DFT results

DFT-LDA gives CdMgO4Zn2 (space group P4mm, tetragonal) a volume of the unit cell of 82.74 Å³ and a number of atoms in the cell of 8.
HSE06+D3 gives CaGa2S2Te2 (space group R-3m, rhombohedral) a conventional cell volume (hexagonal axes, Z = 3) of 562.6 Å³ and a volume per atom of 26.79 Å³.
r2SCAN meta-GGA gives S8V7 (space group C2/m, monoclinic) a unit cell volume (Z = 2) of 487.2 Å³.
DFT (PBEsol) predicts that NbNi5 (space group F-43m, cubic) has a unit-cell volume of 275.8 Å³ and a number of atoms in the cell of 24.